Crystal & Symmetry & Functional & E$_f$ [eV atom⁻¹] \\
\hline
Ag3(CO3)2 & P-1 & HSE06 hybrid DFT & -0.8 \\